Simulation summary

| Crystal | Space group | System | Theory | Remark | Result |
|---|---|---|---|---|---|
| a-Si<sub>34.3</sub>Zr<sub>5.6</sub>O<sub>20.4</sub>N<sub>39.6</sub> | - | - | r²SCAN+rVV10 | a learned potential made the glass | material density 3.32 g/cc |
| Mg<sub>5</sub>ZnO<sub>6</sub> | P4/mmm, No. 123 | +3% (001) biaxial strain | r2SCAN | - | lattice parameter along the a axis 3.067 Å; unit-cell parameter c 12.38 Å; D<sub>calc</sub> 4.032 g/cc; mean nearest-neighbour distance 2.059 Å; d<sub>min</sub>(Zn–first shell) 2.085 Å; longest Zn bond length in the first coordination shell 2.169 Å |